Formula, Space group, System, Functional, Remark, Result
W2MnRbO8, C2/m, -, r2SCAN+U, -, net magnetic moment 0.00 μB per atom
Mg(OH)2 in bilayer form, -, -, r2SCAN+rVV10, -, work of separation 0.544 J/m²; shear stiffness 68.1 GPa/nm; gap between the layers' outermost nuclei 0.625 Å
tetragonal Zr5Te4(100) grown on cubic Gd2O3(110), -, -, r2SCAN+rVV10, -, shortest distance across 2.06 Å; interface dipole 1.94 eV
Hf2NiPdCu2Ga2, P-4m2, -, r2SCAN, -, absorption of a small sphere in water (400 to 700 nm) 14 μm²/μm³; absorption of a small sphere in water (700 to 1350 nm) 5.1 μm²/μm³
Ag2SrP4, I4/mmm, -, PBEsol, -, elastic constant C33 98.88 GPa; elastic constant C44 6.15 GPa; Poisson's ratio (Hill average) 0.421; longitudinal speed of sound in a polycrystal 4.330 km/s; transverse speed of sound in a polycrystal 1.603 km/s; elastic Debye temperature 195.7 K
Ni2PtCoSi4, Amm2, Amm2 order with 60% unlike pairs, SG4, -, volume 11.9 Å³ per atom
In8Mg3Ba3, Immm, -, r2SCAN, -, plasma energy 3.1 eV; root mean square Fermi speed 0.59 ×10⁶ m/s; coupling weighted logarithmic mean phonon energy 9.9 meV; coupling weighted root mean square phonon energy 12 meV; lambda times mean square phonon energy 49 meV²; phonon energy below which half of lambda lies 9.9 meV
PtRhFe2, P4/mmm, -, r2SCAN, -, unscreened plasma energy of free electrons 4.28 eV; least unscreened plasma energy over polarisations 3.27 eV; lowest plasmon 22.87 eV; sunlight absorbed by an opaque piece 35 %; daylight through a 10 nm film 9 %; width of hyperbolic range 0.02 eV
Sc2MgNi3, P4/mmm, -, r2SCAN, -, quadrupole coupling size (Mg) 0.240 MHz; highest NQR line (Mg) 0.072 MHz
tetragonal V8N(110) grown on cubic KMgH3(110), -, -, r2SCAN+rVV10, this method failed a lab check: work of separation, work of separation 1.73 J/m²
IrRuSrO6, P312, -, r2SCAN and HSE06, signs depend on the cell's orientation, piezoelectric stress coefficient (e14) 0.10 C/m²; piezoelectric stress coefficient (e22) -0.29 C/m²
Co3BaO6, C2/m, at 300 K, r2SCAN+U, -, median free path (heat carriers) 29 nm; median speed (heat carriers) 4.4 km/s; median lifetime (heat carriers) 6.5 ps